Crystal, Case, Functional, Remark, Result
kawazulite (Bi2Te2Se), Se self-interstitial (Se_{i}), r2SCAN+rVV10 with HSE06 band edges, further charges may be stable, ZPL (e⁻ capture at q = +2) 0.49 eV; lattice relaxation energy for electron capture by the +2 charge state 0.50 eV
double perovskite Ca2ScSbO6, "O vacancy (VO), site 4e at 0.36 0.21 0.05", r2SCAN with HSE06 band edges, further charges may be stable, "ZPL (e⁻ capture at q = +1) 2.93 eV; lattice relaxation energy for electron capture by the +1 charge state 1.29 eV; mean phonon energy ħω for electron capture at q = +1 59 meV; lower limit of the Huang-Rhys parameter for electron capture at q = +1 21.8; classical NMP barrier (e⁻ capture, initial charge state +1) 0.52 eV; luminescence peak if a centre of charge +1 captures an electron radiatively 1.64 eV"